Simulation summary

crystal, symmetry, case, method, remark, result
HfZrO₄ (HZO), #7, "Ti–Y defect pair (Ti_Hf–Y_Hf), long-range-ordered alloy", r2SCAN meta-GGA, -, ε(0/−1) − Ev 0.13 eV; ε(−1/−2) − Ev 3.52 eV; ε(−2/−3) − Ev 4.40 eV
CuInTe₂ (copper indium telluride), #122, Cu-site vacancy, r2SCAN+rVV10 with HSE06 band edges, -, ε(0/−1) − Ev 0.04 eV; Ec − ε(0/−1) 0.98 eV
AgInTeS, #9, F atom occupying a S lattice site, HSE06 hybrid DFT, further charges may be stable, ε(+1/−1) − Ev 1.09 eV; Ec − ε(+1/−1) 0.06 eV
CaCuSF, P4/nmm, S vacancy, DD-RSH-CAM, -, ε(−1/−2) − Ev 3.58 eV; Ec − ε(−1/−2) 0.24 eV